Within r2SCAN+U, the (001) surface of Y2CoF8 (C2/m) (ending in half a plane of Co over F) is found to have a moment within spheres of topmost atoms (Co) of 2.52 μB.